Simulation summary

PET-OMAD-S (machine-learned potential) gives B4N3P (Amm2) a unit cell volume of 116.7 Å³, a number of formula units Z of 2 and a volume per atom of 7.294 Å³.
r2SCAN+SOC predicts that AlB2-type LuB2 (P6/mmm) has a volume of the conventional unit cell (Z = 1) of 33.23 Å³.
DFT (r2SCAN) predicts that MgCd3Ga5 (Fmm2) has a cell volume of 701.3 Å³ and a number of atoms in the cell of 36.
MACE-MPA-0 (machine-learned potential) gives ordered Hf1.5Zr1.5C2 (P3m1) a unit cell volume of 154.4 Å³ and a number of atoms in the cell of 10.
GFN1-xTB (tight binding) gives Ti3VC2N2 (Cmmm) a unit cell volume of 142.3 Å³ and a number of formula units Z of 2.
r2SCAN+D4 predicts that SbAsO4 (C2/c) has a volume of the conventional unit cell (24 atoms) of 296.4 Å³ and a volume per atom of 12.35 Å³.
vdW-DF3-opt2 gives Cd2Hg2SeS3 (C2) a unit cell volume of 427.7 Å³ and a number of formula units Z of 2.
DFT (r2SCAN) gives NiIn3 (P4/nmm) a unit cell volume (8 atoms) of 172.9 Å³.
r2SCAN+rVV10 gives γ-VH2 (Fm-3m) a unit cell volume of 72.96 Å³ and a number of atoms in the cell of 12.
PET-OMAD-S (machine-learned potential) gives CaMgPd2Ga2 (P-3m1) a unit cell volume (6 atoms) of 112.3 Å³ and a volume per atom of 18.72 Å³.
r2SCAN+U gives Fe2AlTiO6 (P1) a cell volume V of 198.4 Å³ and a number of atoms in the cell of 20.
DFT (r2SCAN) gives Co2NiIr (Cmcm) a volume of the unit cell (16 atoms) of 187.7 Å³.
rigid-ion Morse (force field) predicts that BaEr2MnO5 (Immm) has a cell volume (Z = 2) of 256.5 Å³.
r2SCAN+rVV10 gives C18F16 (P-1) a conventional cell volume (Z = 1) of 402.2 Å³.
DFT-PBEsol predicts that Co3NiSn2 (Amm2) has a unit cell volume of 159.7 Å³ and a number of atoms in the cell of 12.
MACE-MPA-0 (machine-learned potential) gives L12 Ag3Au (Pm-3m) a unit cell volume (4 atoms) of 71.85 Å³ and a volume per atom of 17.96 Å³.
AM05 gives Ba2STe (P4/mmm) a unit cell volume of 152.1 Å³ and a number of formula units Z of 1.
vdW-DF3-opt1 gives IrMo4Al5 (P4/mmm) a cell volume (10 atoms) of 148.6 Å³.
AM05 predicts that nine-layer rhombohedral BaRuO3 has a cell volume V (hexagonal axes, 45 atoms) of 607.5 Å³.
DFT-PBEsol gives matlockite-type BaFCl a unit cell volume of 136.5 Å³, a number of formula units Z of 2 and a volume per atom of 22.76 Å³.
DFT-PBE gives chalcopyrite CuFeS2 a volume of the unit cell (Z = 4) of 287.7 Å³.
DFT-PBEsol gives Al5Co2MnPtNi (Pm) a unit cell volume (Z = 1) of 121.1 Å³ and a volume per atom of 12.11 Å³.
DFT-PBEsol predicts that SrNi2Pb2 (I4/mmm) has a cell volume V (Z = 2) of 225.6 Å³ and a volume per atom of 22.56 Å³.
PET-OMat-S (machine-learned potential) gives SrY4Se5 (C2/m) a cell volume V (Z = 2) of 505.0 Å³.
DFT-PBEsol gives Sc4Hf5ZrCo4 (P1) a unit cell volume of 259.8 Å³ and a number of formula units Z of 1.
TM gives Ni2AlSi (Fm-3m) a volume of the conventional unit cell of 177.9 Å³, a number of formula units Z of 4 and a volume per atom of 11.12 Å³.
vdW-DF-cx predicts that MgHg2SSe2 (P3m1) has a conventional cell volume (6 atoms) of 131.8 Å³.
r2SCAN+rVV10 predicts that Sr3CaSiI4 (C2/m) has a conventional cell volume (Z = 4) of 1431 Å³.
DFT-PBEsol predicts that Pb2RuSnO6 (P4/mmm) has a volume of the unit cell of 127.7 Å³ and a number of formula units Z of 1.
DFT (LDA) gives wurtzite CdO a unit cell volume of 63.28 Å³ and a number of formula units Z of 2.
DFT-PBE predicts that Ba2HfO4 (I4/mmm) has a cell volume (Z = 2) of 237.1 Å³.
DFT (r2SCAN) gives Al4GaSb4As (Imm2) a unit-cell volume of 558.9 Å³ and a number of formula units Z of 2.